First-principles data

HSE06 hybrid DFT run on orthorhombic Y2SnGe2 (Cmmm, #65) finished: calculated band gap Eg = 0.0 eV
DFT-LDA run on Cu2HgGeSSe3 (Cm), (010) surface, 8.0 Å film finished: calculated band gap Eg = 1.0 eV
HSE06 hybrid DFT run on AlGa4NP4 (P1), -2.4% biaxial strain in the (001) plane, other dimensions held finished: calculated band gap Eg = 2.2 eV
DD-r²SCANH with spin-orbit coupling run on tetragonal Ac2O2Te (I4/mmm, #139) finished: calculated band gap Eg = 3.2 eV
HSE06 hybrid DFT run on hexagonal La3CuGeS7 (P63, #173) finished: calculated band gap Eg = 2.7 eV; vs lab value: band gap = 2.57 eV (hexagonal, approximate)
r²SCANh run on RbN3 (P4/mmm) finished: calculated band gap Eg = 5.0 eV
HSEsol run on tetragonal Ba6Zn6ZrS14 (I4/mcm, #140) finished: calculated band gap Eg = 2.6 eV
HSEsol run on Ag3Al (C2/c), (001) surface, 9.4 Å film finished: calculated band gap Eg = 0.0 eV